PET-OMat-S (machine-learned potential) predicts that MoCo3Si4 [R3, No. 146] (+1% (0001) biaxial strain) has a strain-induced change in total energy of 2.030 meV atom⁻¹ and an average in-plane stress (tensile positive) of 2.644 GPa. DFT-LDA gives Sc2GeSb2Te7 [P-3m1, No. 164] (+2% (0001) biaxial strain, out-of-plane dimension fixed) a strain-induced change in total energy of 6.624 meV atom⁻¹ and an average in-plane stress (tensile positive) of 1.821 GPa.